compound, space group, system, functional, result
CrSiTe3, No. 148, "nanosheet, layer count 1", r²SCAN+D3(BJ), cleavage energy Ecl 0.3 J/m2
CaMgNi, Pnma, -, r²SCAN, absorptive part of the interband relative permittivity at 0.5 eV 65; absorptive part of the interband relative permittivity at 0.75 eV 46; absorptive part of the interband relative permittivity at 1 eV 37; absorptive part of the interband relative permittivity at 1.25 eV 28; absorptive part of the interband relative permittivity at 1.5 eV 25; absorptive part of the interband relative permittivity at 2 eV 18
KCuMgSe2, No. 13, -, r²SCAN+rVV10, ⟨V_Bader⟩(K) 22.5 Å³; ⟨V_Bader⟩(Cu) 19.3 Å³; ⟨V_Bader⟩(Mg) 6.3 Å³; ⟨V_Bader⟩(Se) 39.0 Å³
K3FeS3, No. 14, -, r²SCAN+rVV10, nearest-neighbour bond length d(Fe–S) 2.24 Å; nearest-neighbour bond length d(K–S) 3.07 Å